{"compound": "Zn2Mg3Cu", "space_group": "Amm2", "method": "SevenNet-0 (machine-learned potential)", "cell volume [Å³]": 217.5, "number of atoms in the cell": 12}